First-principles data

strontium nickel oxide Sr9Ni7O21 [#1] / HSE06 hybrid DFT / maximum absolute site-projected moment within Ni spheres 1.69 μB